Calculations on CsRb2PuCl5 in Immm with r²SCAN+rVV10 yield a magnitude of the spin contribution to the plutonium magnetic moment in the presence of SOC of 5.11 Bohr magnetons and a total ms (with SOC) of 5.84 μB per formula unit.

With r²SCAN+U, we obtain for CaV2O4 in P1 a computed bandgap of 0.70 eV. When CaV2O4 (Pnma) is measured, the optical gap is 0.07 eV (onset of optical conductivity, optical conductivity from reflectivity).

With r²SCAN+rVV10, we obtain for As1 B1 O3 in P-1 a hole mass 12° off the (010) normal of 1.4 mₑ, an effective hole mass along a direction tilted 15° from the normal to the b–c plane of 1.6 mₑ and a hole eff. mass (12° from c) of 10 mₑ.

With HISS, we obtain for ZrSn in Cmcm a computed bandgap of 0.00 eV.

Calculations on Al6Ge5(10-11) [R-3c]/Ta3N5(001) [Cmcm] with r²SCAN+rVV10 with HSE06 band edges yield a valence band offset Ev(Al6Ge5) − Ev(Ta3N5) of 2.03 eV and a conduction band offset Ec(Al6Ge5) − Ec(Ta3N5) of 0.597 eV.

Calculations on Cu2 La2 O5 in Pbam with DFT-r2SCAN yield a shear modulus μ of 61.1 GPa, a Young modulus of 159 GPa, a Poisson's ratio ν of 0.30, a mass density of 7.22 g/cm3, a bulk modulus (K) of 135 GPa and an AU of 0.66.

With DD-RSH-CAM, we obtain for the hydrogen interstitial in O2 Pr2 Te1 in I4/mmm (remark: 4f levels left out) an E(+1/−1) - E_VBM of 1.08 eV and an E_CBM - E(+1/−1) of 1.59 eV.

Calculations on a disordered solid solution of Y3Ru0.5Rh0.5 in Pnma with DFT-r2SCAN yield a formation energy per atom of -0.40 eV per atom.

Calculations on Cd1 Cs2 Mg1 Se6 Y2 in Amm2 with DFT-PBEsol yield a computed bandgap of 2.27 eV.

Calculations on Fe6 Ge1 Zn1 in P4/mmm (+0.8% biaxial strain in the (001) plane) with PBEsol+DMFT yield a maximum long-time d-shell magnetic moment in the paramagnetic phase of 1.928 Bohr magnetons and a maximum instantaneous local moment of a d shell of 2.385 Bohr magnetons.

With r²SCAN+rVV10, we obtain for Cd1 O6 Te1 Ti1 in P312 (remark: doubtful) a mh* (harmonic average over directions) of 1.838 mₑ.

With DFT-r2SCAN, we obtain for Fe4 Ga1 Ge3 in R3 a local magnetic moment on Ga of -0.09 Bohr magnetons and a local magnetic moment on Ge of -0.10 Bohr magnetons.

Calculations on F4 K1 Tl3 in P4/nmm with r²SCAN+rVV10 yield a shear modulus μ of 6 GPa and a Young modulus of 16 GPa.

Calculations on Ca1 Pt6 Ti1 in P4/mmm with DFT-PBEsol yield a formation energy per atom of -0.74 eV per atom.

Calculations on Ge1 Li2 Se4 Th1 in P2/m (on the lattice of Li2ThSnSe4) with DFT-PBEsol yield a computed direct gap Eg,dir of 1.553 eV.

Calculations on Sn(100) on MoB(110) (α-MoB structure) with r²SCAN+rVV10 yield a work of separation W_sep of 1.88 J/m2, a W_adh (upper limit 2 × metal surface energy) of 1.19 J/m2, an equilibrium contact angle of 0 ° and an interlayer distance at the interface of 2.09 Å.

Calculations on the Cu1 Mg4 Pt5(110) surface in P4/mmm (8.3 Å film) with DFT-r2SCAN yield a WF of 4.29 eV.

Calculations on NdGa2(0001) [P6/mmm]/SrSiO3(10-1) [C2/c] with r²SCAN+rVV10 yield a minimum interfacial distance of 2.55 Å and an interface dipole potential step ΔV of 0.985 eV.

Calculations on Li1 Rh2 Ti1 in P4/mmm (on the lattice of TiRh2Zn) with DFT-PBEsol yield an e-ph resistivity at 300 K (I ∥ ab) of 7.615 micro-ohm cm, a phonon resistivity ρph parallel to c at T = 300 K of 7.102 micro-ohm cm, an EPC constant λ of 0.188 and an average distance an electron travels between collisions at 300 K of 15.87 nm.

With DFT-HSE06, we obtain for the Au2 Co3 Ta2(0001) surface in R-3m (19.9 Å film) (remark: doubtful: the cells may be in different spin or electronic states, so their differences needn't come from the stated change) a mean density of states in a window of roughly ±0.2 eV centred on EF of 0.435 states/eV per atom.

Calculations on Li2 O7 Ru2 Sr1 in I4/mmm with DFT-r2SCAN yield a volume per atom of 10.9 Å³ per atom.

With r²SCAN+U, we obtain for Bi1 Mo1 O4 in Pnc2 an absolute value of the nuclear quadrupole coupling constant of molybdenum of 2.31 MHz and a max. NQR freq. (Mo) of 0.630 MHz.

With DFT-r2SCAN, we obtain for Cu2 Ge2 Sr1 in I4/mmm a shortest Cu–Ge bond length of 2.47 Å and a shortest Sr–Ge bond length of 3.27 Å.

Calculations on Ni2 Si2 Ta1 in I4/mmm with MACE-MPA-0 (machine-learned potential) yield a minimum optical phonon frequency ω_min at the Γ point (imaginary modes negative) of 72.53 cm-1.